Calculated properties

r²SCAN+rVV10 predicts that LiAlP2S6 in No. 15 (T = 300 K) has a frequency below which heat is carried in 100 nm grains (50%) of 61 cm-1 and a frequency below which heat is carried in 100 nm grains (90%) of 139 cm-1.
DFT-r2SCAN gives Cs2EuF5 in No. 12 a mean electron mass of 43.00 electron masses.
DFT-r2SCAN gives Ti5CN4 in No. 166 a density of 5.31 g/cm³, an energy above competing phases of 11 meV/atom, a cohesive energy of 6.78 eV/atom and a states at Fermi level of 0.39 per eV per atom.
r²SCAN+rVV10 with HSE06 band edges predicts that Ni incorporated on the As sublattice (Ni_As) in CsAsSe2 in No. 61 has a transition level above valence band (0/-1) of 0.53 eV, a transition level below conduction band (0/-1) of 1.47 eV, a transition level above valence band (-1/-2) of 1.88 eV and a transition level below conduction band (-1/-2) of 0.12 eV.